First-principles data

Q: What does DFT-r2SCAN give for Sr2MgTeO6 in R-3?
A: The cell volume (hexagonal axes, Z = 3) is 373.2 Å³.

Q: What does DFT-r2SCAN give for Tl3Tm2ScS6 in C2/m?
A: The unit cell volume is 592.3 Å³ and the number of formula units Z is 2.

Q: What does DFT-r2SCAN give for Na2TlAlO4 in I-4?
A: The cell volume (16 atoms) is 228.6 Å³.

Task: estimate the r²SCAN+rVV10 result for Mg2CdZn3O6 in R3.
Answer: unit cell volume (hexagonal axes, 36 atoms) 444.2 Å³ and volume per atom 12.34 Å³

Task: estimate the MACE-MPA-0 (machine-learned potential) result for Cu2ZnGaTe4 in Aem2.
Answer: volume of the conventional unit cell (Z = 4) 903.3 Å³ and volume per atom 28.23 Å³

Q: What does DFT-r2SCAN give for CsLiAu2F8 in Imm2?
A: The cell volume V is 425.3 Å³ and the number of formula units Z is 2.

Task: estimate the DFT-HSE06 result for BaSrZrO4 in Pnma.
Answer: conventional cell volume 450.2 Å³ and number of atoms in the cell 28

Task: estimate the DFT-PBEsol result for Y2Sc3N5 in C2/m.
Answer: cell volume (Z = 2) 249.0 Å³